Calculated properties

PtV2S6 (C2/m) by r2SCAN+rVV10 → formation energy relative to the convex hull 86 meV per atom, cohesive energy of the solid 4.60 eV/atom, D(EF) 0.18 per eV per atom, bare electronic specific heat coefficient γ 3.69 mJ/(mol K²), ρ 5.14 g/cm^3, heat of formation with spin-orbit effects included -0.768 eV/atom
V-Rh-Ir compound V2RhIr (Cmmm) by r2SCAN → formation energy relative to the convex hull 21 meV per atom, cohesive energy of the solid 5.99 eV/atom, D(EF) 0.59 per eV per atom, bare electronic specific heat coefficient γ 5.52 mJ/(mol K²), ρ 12.11 g/cm^3, heat of formation with spin-orbit effects included -0.508 eV/atom
hafnium niobium aluminum carbide (Hf2NbAlC4) (Pmmm) by PBEsol+DMFT → Sommerfeld parameter γ 2.624 mJ/(mol K²)
IrAuZn2 (I4/mmm) by r2SCAN → formation energy relative to the convex hull 33 meV per atom, cohesive energy of the solid 3.59 eV/atom, D(EF) 0.25 per eV per atom, bare electronic specific heat coefficient γ 2.32 mJ/(mol K²), ρ 14.97 g/cm^3, heat of formation with spin-orbit effects included -0.213 eV/atom
Y-Ag-In compound Y3Ag2In9 (Immm) by r2SCAN → formation energy relative to the convex hull 83 meV per atom, cohesive energy of the solid 3.21 eV/atom, D(EF) 0.40 per eV per atom, bare electronic specific heat coefficient γ 13.2 mJ/(mol K²), ρ 7.45 g/cm^3
Ni2Al (Pnma) by r2SCAN → formation energy relative to the convex hull 16 meV per atom, cohesive energy of the solid 4.80 eV/atom, D(EF) 0.62 per eV per atom, bare electronic specific heat coefficient γ 4.41 mJ/(mol K²), ρ 7.12 g/cm^3
nickel gold oxide (NiAu3O6) (P3_121) by r2SCAN+U, harmonic, at constant volume → harmonic lattice specific heat at T = 298 K at the r²SCAN+U level 185 J/(mol K)
cesium copper fluoride (Cs2CuF4) (Cmce) by r2SCAN → S_vib at 50 K 37.8 J/(mol K), S_vib at 100 K 95.9 J/(mol K), S_vib at 200 K 184.1 J/(mol K), S_vib at 298 K 245.0 J/(mol K), S_vib at 600 K 361.2 J/(mol K), S_vib at 1000 K 449.4 J/(mol K)
V-Ni-Pt compound VNiPt4 (C2/m) by r2SCAN → formation energy relative to the convex hull 70 meV per atom, cohesive energy of the solid 5.67 eV/atom, D(EF) 0.91 per eV per atom, bare electronic specific heat coefficient γ 12.84 mJ/(mol K²), ρ 17.33 g/cm^3, heat of formation with spin-orbit effects included -0.318 eV/atom
Cd5TeS4 (R3m) by r2SCAN+rVV10 → constant-volume heat capacity at 50 K 96 J/(mol K), constant-volume heat capacity at 100 K 163 J/(mol K), constant-volume heat capacity at 200 K 218 J/(mol K), constant-volume heat capacity at 298 K 234 J/(mol K), constant-volume heat capacity at 600 K 245 J/(mol K), constant-volume heat capacity at 1000 K 248 J/(mol K)
Au3In with 2 of 18 Au atoms replaced by Pt and 3 of 6 In atoms by Al by r2SCAN (remark: it fails the test of stability) → relative formation volume -1.52 %, heat of formation -0.233 eV/atom, signed distance to the convex hull of competing phases (negative if stable) 0.067 eV/atom
Ga3AlBP5 (Imm2) by PBEsol → wavenumber of the lowest-lying optical phonon at the Brillouin zone centre (negative if imaginary) 78.44 cm⁻¹, αV/3 (300 K) 3.660 ppm/K, thermodynamic Grüneisen parameter γth at 300 K 0.558, constant-pressure heat capacity (Cp) at 300 K 207.7 J/(mol K), entropy at 298.15 K 232.9 J/(mol K)
Sr-Cu-Zn compound Sr3Cu2Zn9 (Immm) by r2SCAN → formation energy relative to the convex hull 45 meV per atom, cohesive energy of the solid 2.08 eV/atom, D(EF) 0.46 per eV per atom, bare electronic specific heat coefficient γ 15.1 mJ/(mol K²), ρ 5.76 g/cm^3
La-Ir-Pd compound La3Ir7Pd2 (R-3m) by r2SCAN → formation energy relative to the convex hull 9 meV per atom, cohesive energy of the solid 6.45 eV/atom, D(EF) 0.86 per eV per atom, bare electronic specific heat coefficient γ 24.4 mJ/(mol K²), ρ 14.76 g/cm^3, heat of formation with spin-orbit effects included -0.633 eV/atom
YIr3Cu2 (P6/mmm) by r2SCAN → formation energy relative to the convex hull 107 meV per atom, cohesive energy of the solid 5.88 eV/atom, D(EF) 0.60 per eV per atom, bare electronic specific heat coefficient γ 8.52 mJ/(mol K²), ρ 13.63 g/cm^3, heat of formation with spin-orbit effects included -0.347 eV/atom
lithium uranium zirconium selenide (Li2UZr2Se6) (C2/m) by r2SCAN → formation energy relative to the convex hull 36 meV per atom, cohesive energy of the solid 4.76 eV/atom, D(EF) 0.33 per eV per atom, bare electronic specific heat coefficient γ 8.6 mJ/(mol K²), ρ 5.82 g/cm^3, heat of formation with spin-orbit effects included -1.554 eV/atom
Ba3In2Sb4 (C2/m) by r2SCAN+rVV10 → formation energy relative to the convex hull 36 meV per atom, cohesive energy of the solid 3.48 eV/atom, D(EF) 0.11 per eV per atom, bare electronic specific heat coefficient γ 2.34 mJ/(mol K²), ρ 5.73 g/cm^3, heat of formation with spin-orbit effects included -0.912 eV/atom
Nb-Ru-Ni-Cu compound NbRuNiCu (Pmmm) by PBEsol+DMFT → Sommerfeld parameter γ 2.192 mJ/(mol K²)
Ca-La-Pt compound CaLa2Pt9 (R-3m) by r2SCAN → formation energy relative to the convex hull 55 meV per atom, cohesive energy of the solid 6.01 eV/atom, D(EF) 0.72 per eV per atom, bare electronic specific heat coefficient γ 20.4 mJ/(mol K²), ρ 15.01 g/cm^3, heat of formation with spin-orbit effects included -0.895 eV/atom
Ba3Te2O9 (P6_3/mmc), element: O by r2SCAN+rVV10, harmonic, at constant volume → isochoric heat capacity at 298 K from r2SCAN harmonic lattice dynamics 274 J/(mol K)
Ti4NbN4 (I4/m) by r2SCAN → formation energy relative to the convex hull 31 meV per atom, cohesive energy of the solid 6.63 eV/atom, D(EF) 0.43 per eV per atom, bare electronic specific heat coefficient γ 9.18 mJ/(mol K²), ρ 5.89 g/cm^3
In4PAsN2 (P-42m) by r2SCAN → wavenumber of the lowest-lying optical phonon at the Brillouin zone centre (negative if imaginary) 73.30 cm⁻¹, αV/3 (300 K) 4.881 ppm/K, thermodynamic Grüneisen parameter γth at 300 K 0.748, constant-pressure heat capacity (Cp) at 300 K 175.52 J/(mol K), entropy at 298.15 K 238.56 J/(mol K)
Y-Co-Zn compound YCo6Zn6 (Immm) by r2SCAN → formation energy relative to the convex hull 22 meV per atom, cohesive energy of the solid 3.33 eV/atom, D(EF) 0.30 per eV per atom, bare electronic specific heat coefficient γ 9.2 mJ/(mol K²), ρ 7.89 g/cm^3
Pd-In compound Pd3In (R-3m) by PBEsol+DMFT → Sommerfeld parameter γ 4.848 mJ/(mol K²)
Cr2CN (Pmm2) by r2SCAN → formation energy relative to the convex hull 170 meV per atom, cohesive energy of the solid 5.11 eV/atom, D(EF) 0.44 per eV per atom, bare electronic specific heat coefficient γ 4.12 mJ/(mol K²), ρ 6.69 g/cm^3
Ti-W compound Ti2W7 (P-3m1) by PBEsol+DMFT → Sommerfeld parameter γ 17.748 mJ/(mol K²)
copper chromium oxide (CuCr3O8) (C2/m) by r2SCAN+U → S_vib at 50 K 12 J/(mol K), S_vib at 100 K 50 J/(mol K), S_vib at 200 K 140 J/(mol K), S_vib at 298 K 218 J/(mol K), S_vib at 600 K 391 J/(mol K), S_vib at 1000 K 535 J/(mol K)
V7Ga (I4/mmm) by r2SCAN → formation energy relative to the convex hull 40 meV per atom, cohesive energy of the solid 4.55 eV/atom, D(EF) 0.78 per eV per atom, bare electronic specific heat coefficient γ 14.72 mJ/(mol K²), ρ 6.47 g/cm^3
terbium gallium oxide (Tb3GaO6) (Cmc2_1) by r2SCAN → constant-volume heat capacity at 50 K 35 J/(mol K), constant-volume heat capacity at 100 K 87 J/(mol K), constant-volume heat capacity at 200 K 161 J/(mol K), constant-volume heat capacity at 298 K 198 J/(mol K), constant-volume heat capacity at 600 K 234 J/(mol K), constant-volume heat capacity at 1000 K 244 J/(mol K)
barium magnesium germanide (BaMg2Ge2) (I4/mmm) by r2SCAN → S_vib at 50 K 20.5 J/(mol K), S_vib at 100 K 63.5 J/(mol K), S_vib at 200 K 132.0 J/(mol K), S_vib at 298 K 177.5 J/(mol K), S_vib at 600 K 262.5 J/(mol K), S_vib at 1000 K 325.5 J/(mol K)
La-Y-Sc compound LaY4Sc2 (P1) by r2SCAN → formation energy relative to the convex hull 82 meV per atom, cohesive energy of the solid 3.99 eV/atom, D(EF) 1.11 per eV per atom, bare electronic specific heat coefficient γ 18.34 mJ/(mol K²), ρ 4.37 g/cm^3
BaMgZn2Ge2 (P-3m1) by r2SCAN → formation energy relative to the convex hull 49 meV per atom, cohesive energy of the solid 2.80 eV/atom, D(EF) 0.16 per eV per atom, bare electronic specific heat coefficient γ 2.22 mJ/(mol K²), ρ 5.52 g/cm^3